formula; symmetry; method; largest atom-resolved magnetic moment [Bohr magnetons]; saturation magnetisation μ_0M_s [T]; modulus of the electron spin polarization P(EF) [%]; min(E_non-FM) − EFM [meV per magnetic atom]
AsIrMn; P-62m; r2SCAN+rVV10; 3.97; 0.00; 0.0; -45.7